Q: What does DFT-r2SCAN give for Cu5LaSi [P21/m]?
A: The formation energy is -0.3 eV/atom.

Q: What does r²SCAN+rVV10 give for a cubic La2Hf2O7(110)/fcc Rh(110) stack (remark: this method missed its lab check)?
A: The static permittivity of the film along the normal is 25.1.

Task: estimate the r²SCAN+rVV10 result for Bi(0001) on CaMoO4(112) (scheelite structure).
Answer: spacing 1.99 Å

Task: estimate the DFT-r2SCAN result for RhLaBa3O6 [R-3c] (for T = 600 K).
Answer: median free path (heat carriers) 13 nm, median speed (heat carriers) 2.5 km/s and median lifetime (heat carriers) 4.2 ps

Q: What does r²SCAN+rVV10 give for PdCdCsBr6 [C2]?
A: The electron density of states mass is 4.4 m_e, the effective density of conduction states at 300 K is 2.3e+20 per cm³, the distance to the next conduction band of its spin is 0.26 eV, the distance to the conduction bottom of the other spin is 0.08 eV, the hole mass is 8.1 m_e and the hole density of states mass is 5.4 m_e.

Task: estimate the r²SCAN with HSE06 band edges result for O on S's site in Tb2Ti2O5S2 [I4/mmm] (remark: 4f levels left out).
Answer: transition level above valence band (+1/0) 0.04 eV and transition level below conduction band (+1/0) 1.85 eV

Q: What does SOGGA give for HfCu2Ba2Se3S2 [C2/m]?
A: The formation energy is -1.4 eV/atom.

Task: estimate the DFT-r2SCAN result for ThTi2O6 [C2/m].
Answer: gap slope with pressure 6.2 meV/GPa, theoretical gap slope with log volume -0.99 eV, theoretical least direct gap slope with log volume -1.54 eV and hydrostatic bulk modulus 161 GPa

Q: What does r²SCAN with HSE06 band edges give for a Sm-for-In substitution in InF3 [R-3c]?
A: The emission width at 300 K (electron capture at charge +1) is 0.85 eV.

Q: What does r²SCAN with spin–orbit coupling give for mobile electrons in double perovskite TaYSr2O6?
A: The Seebeck coefficient at 600 K (doping 1e+18 per cm³) is -647 μV/K, the Seebeck coefficient at 600 K (doping 1e+19 per cm³) is -451 μV/K, the Seebeck coefficient at 600 K (doping 1e+20 per cm³) is -271 μV/K and the Seebeck coefficient at 600 K (doping 1e+21 per cm³) is -135 μV/K.

Q: What does DFT-r2SCAN give for TaAl3Ga2SrO11 [P63mc]?
A: The formation energy is -3.0 eV/atom.

Task: estimate the r²SCAN+rVV10 result for SiSeS [P21/c] (remark: without LO-TO splitting).
Answer: highest zone-center phonon frequency 589 cm-1

Q: What does DFT-r2SCAN give for the (001) surface of K2NbCl2Br4 [C2/m] (5.9 Å film)?
A: The density of states within about 0.2 eV of the Fermi level is 1.147 states/eV per atom.

Q: What does r²SCAN+rVV10 give for InK3P2 [Ibam] (for T = 300 K)?
A: The lattice thermal conductivity (a) is 1.1 W/(m K), the lattice thermal conductivity (b) is 1.1 W/(m K) and the lattice thermal conductivity (c) is 1.3 W/(m K).

Task: estimate the evGW0@r²SCAN result for Be2LiNaSb2 [P-3m1] (+1.2% [11-20] uniaxial strain).
Answer: theoretical band gap 1.6 eV

Q: What does r²SCAN+rVV10 give for Al-La-O-N glass (cation ratio Al:La = 75:25, N/(N+O) = 0.11) (remark: a learned potential made the glass)?
A: The density is 4.179 g/cm³, the Young's modulus is 125.942 GPa, the mean coordination of the cations is 4.963, the mean bond length is 2.061 Å and the formation energy is -3.146 eV/atom.